1. Cd2Zn2Te3Se in C2: r2SCANh cell volume 479.7 Å³, number of atoms in the cell 16, volume per atom 29.98 Å³
2. SrCaSCl2 in P2/m: vdW-DF2 unit-cell volume 290.1 Å³, number of atoms in the cell 10
3. MnRbP in P4/nmm: DFT-LDA (remark: doubtful: this method may have relaxed the cell to another structure than the given one) unit-cell volume 149.6 Å³, number of formula units Z 2
4. PdMo3 in Pm-3n: HISS volume of the conventional unit cell (Z = 2) 119.9 Å³
5. Ag3SO3F3 in R3: DFT (PBEsol) (remark: doubtful: it relaxed to a cell whose proportions differ from the given one's by over 8%) unit cell volume (hexagonal axes, 30 atoms) 492.6 Å³
6. Bi4Rh3CoP4 in P1: DFT (PBEsol) cell volume (12 atoms) 226.5 Å³, volume per atom 18.87 Å³
7. TiZr5N in Cm: DFT (PBEsol) unit-cell volume 267.7 Å³, number of formula units Z 2, volume per atom 19.12 Å³
8. C6Cl10 in P2_1/c: r2SCAN+rVV10 cell volume (Z = 4) 1279 Å³
9. Rb20Ge5O4 in I222: DFT (PBEsol) unit cell volume (58 atoms) 3283 Å³
10. Sn3Ru5Mg2 in C2/m: r2SCAN meta-GGA volume of the unit cell 315.2 Å³, number of formula units Z 2
11. ordered CsAgSe0.5Te0.5 in P-6m2: DFT-LDA volume of the conventional unit cell 190.7 Å³, number of atoms in the cell 6, volume per atom 31.79 Å³
12. CoSrN in Cmcm: r2SCAN+rVV10 cell volume V 221.8 Å³, number of formula units Z 4
13. In5N2PSbAs in Cm: HSE06 hybrid DFT cell volume V (20 atoms) 455.9 Å³
14. SnHgPb3S5 in R3m: r2SCAN meta-GGA unit cell volume (hexagonal axes) 751.1 Å³, number of formula units Z 3
15. CoCa2O2Br2 in I4/mmm: r2SCAN+rVV10 cell volume V 253.1 Å³, number of atoms in the cell 14
16. NbAlSr2O6 in P4/mmm: DFT-LDA volume of the unit cell 116.4 Å³, number of formula units Z 1